DFT results

MgB4O7 (magnesium tetraborate) in No. 178; DFT (r2SCAN); unit-cell volume 551.5 Å³; number of formula units Z 6
MgCd2Sn2Se5 in No. 160; DFT (r2SCAN); unit-cell volume (hexagonal axes) 727.3 Å³; number of formula units Z 3; volume per atom 24.24 Å³
2H-CuScO2 in P63/mmc; DFT-PBE; unit-cell volume (8 atoms) 104.8 Å³
Co4Pd8NiPt3 in No. 160; PET-OMat-S (machine-learned potential); unit-cell volume (hexagonal axes) 679.6 Å³; number of formula units Z 3
GaBr3 (gallium bromide) in No. 14; vdW-DF-cx; unit-cell volume (16 atoms) 521.3 Å³
Ag2V2O7 in No. 12; DFT (r2SCAN); unit-cell volume 323.2 Å³; number of atoms in the cell 22
Cr4GeS8 in No. 216; DFT-PBE (remark: doubtful: the run may have ended in a false, metastable or unconverged electronic or spin state); unit-cell volume (52 atoms) 844.1 Å³
LiRuBi2O6 in No. 146; DFT (LDA) (remark: not the ground state; doubtful); unit-cell volume (hexagonal axes, Z = 3) 353.6 Å³; volume per atom 11.79 Å³
Cs2NaNbOF5 in No. 107; DFT (r2SCAN); unit-cell volume 347.8 Å³; number of atoms in the cell 20
Co (cobalt metal) in No. 229; MACE-MPA-0 (machine-learned potential); unit-cell volume 22.19 Å³; number of atoms in the cell 2
ZrMo2O8 (zirconium(IV) molybdate) in No. 15; DFT (r2SCAN); unit-cell volume 575.1 Å³; number of formula units Z 4
Cr4Si4O13 in No. 2; r²SCAN+U; unit-cell volume (Z = 2) 465.4 Å³
3R-moly disulfide in No. 160; GFN1-xTB (tight binding) (remark: doubtful: it relaxed to a cell whose proportions differ from the given one's by over 8%); unit-cell volume (hexagonal axes, 9 atoms) 160.2 Å³
CoAuO2 in No. 166; r²SCAN+rVV10; unit-cell volume (hexagonal axes) 130.0 Å³; number of formula units Z 3; volume per atom 10.83 Å³
Ag8ScAl7O16 in No. 1; DFT (r2SCAN); unit-cell volume (32 atoms) 417.3 Å³
cubic magnesium dioxide; hybrid DFT (HSE06); unit-cell volume 112.9 Å³; number of formula units Z 4